First-principles data

In3Ga12Sn (P4/mmm) was studied in DFT (r2SCAN), where its small-sphere absorption in water over the 400–700 nm range equals 3.2 μm²/μm³ and its small-sphere absorption in water over the 700–1350 nm range equals 0.95 μm²/μm³.

PtICl3 (C2/m, monoclinic) was studied in r²SCAN+rVV10, where its E_hull equals 0.0 meV per atom, its cohesive energy (E_coh) equals 2.85 eV per atom, its density equals 5.70 g/cm3 and its E_form (SOC) equals -0.556 eV per atom.

Na5Ti2F13 (C2/m, monoclinic) was studied in r²SCAN shifted to the HSE06 gap, where its long-wavelength index of refraction equals 1.50, its ion-clamped dielectric constant equals 2.24, its refractive index at a wavelength of 589 nm equals 1.51, its birefringence in the long-wavelength limit equals 0.020, its refractive-index anisotropy at 589 nm equals 0.021 and its V_d equals 51.

C on O's site in In6MoO12 (R-3) (site 18f at 0.02 0.18 0.88, in the growth that favours it most) was studied in r²SCAN with HSE06 band edges, where its E_form at the VBM (q = +4) equals -8.66 eV, its E_form at the VBM (q = +3) equals -5.82 eV, its E_form at the VBM (q = +1) equals 1.41 eV, its E_form at the VBM (q = 0) equals 4.29 eV, its E_form at the VBM (q = -1) equals 7.79 eV and its E_form at the VBM (q = -2) equals 9.95 eV.